Simulation summary

Mn$_{2}$MgCa$_{2}$P$_{2}$O$_{2}$ (space group I4/mmm, tetragonal) was studied in r²SCANh, where its band gap by r2SCANh equals 1.56 eV and its excess of the least direct gap over the band gap by r2SCANh equals 0.09 eV.